| Compound | Symmetry | Case | Theory | Result | observed |
|---|---|---|---|---|---|
| Bi2Mo3O12 | P21/c | - | r2SCAN | Bi-projected mean phonon frequency 96 cm^-1; Mo-projected mean phonon frequency 278 cm^-1; O-projected mean phonon frequency 428 cm^-1 | - |
| Fe₅ZrP₃ | No. 62 | - | r2SCAN | net magnetization 0.00 μ_B/atom | - |
| Eu₂BN₂I | No. 11 | - | r2SCAN | formation energy relative to the convex hull 0.0 meV per atom; cohesive energy 5.04 eV/atom; theoretical density 5.69 g/cm3; formation enthalpy with spin-orbit coupling -1.470 eV/atom | Eu2BN2I (monoclinic): density 5.57 g/cm³ (X-ray density from lattice parameters) |
| TlFeB₂O₆ | No. 148 | - | r2SCAN | calculated electronic band gap 1.67 eV | - |
| SnAg₈Te₆ | No. 31 | - | r2SCAN+rVV10 | formation energy relative to the convex hull 44 meV per atom; cohesive energy 2.99 eV/atom; theoretical density 7.20 g/cm3; formation enthalpy with spin-orbit coupling -0.062 eV/atom | - |
| LiBaPO4 | P31c | at 300 K | r2SCAN | cubic anharmonicity of the forces at classical thermal amplitudes as a percentage of the harmonic term 15 | - |
| PrRhO3 | Pnma | - | r2SCAN | frequency of the highest phonon mode 621 cm^-1; highest zone-centre LO frequency 621 cm^-1; mean phonon frequency 329 cm^-1; equivalent Debye temperature for the first phonon frequency moment 631 K; largest gap in the phonon spectrum 0 cm^-1; zero-point vibrational energy 61.2 meV per atom | - |
| ZnCuGd₂As₂O₂ | No. 115 | - | r2SCAN | formation energy from the elements -1.94 eV/atom | - |